When jeppeite (K2Ti6O13) is calculated with LDA, the ΔE_f is -3.27 eV atom⁻¹.
When Cu2ZnGa (space group Pmmn) is calculated with r²SCAN, the ΔE_f is -0.10 eV atom⁻¹.
When Zn8Be23GeTe32 (space group P-42m) is calculated with r2SCANh, the ΔE_f is -0.48 eV atom⁻¹.
We ran r2SCAN+D3(BJ) on Hf2SnSTeSe4 (space group P1) (remark: doubtful: it relaxed to a cell whose proportions differ from the given one's by over 8%) and found that its ΔE_f is -1.09 eV atom⁻¹.
When Sc4MgZnGa2 (space group R-3m) is calculated with r²SCAN, the ΔE_f is -0.48 eV atom⁻¹.
We ran r²SCAN on Ti6CrSb2 (space group P-62m) and found that its ΔE_f is -0.32 eV atom⁻¹.
We ran BEEF-vdW on ZnAl2GeO6 (space group P-3m1) and found that its ΔE_f is -2.16 eV atom⁻¹.
We ran r²SCAN on ScZr3 (space group P63/mmc) and found that its ΔE_f is -0.01 eV atom⁻¹.
When Sr3Rh7Cu2 (space group R-3m) is calculated with optB88-vdW (remark: doubtful: it includes the strain energy of another functional's geometry), the ΔE_f is -0.17 eV atom⁻¹.
When ordered BeSe0.5Te0.5 (space group I-42d) is calculated with SevenNet-0 (machine-learned potential), the ΔE_f is -0.59 eV atom⁻¹.
We ran r²SCAN on Sc3Mg2Pd3 (space group Immm) and found that its ΔE_f is -0.66 eV atom⁻¹.
We ran r²SCAN on KAm(SO4)2 (space group P-1) and found that its ΔE_f is -2.13 eV atom⁻¹.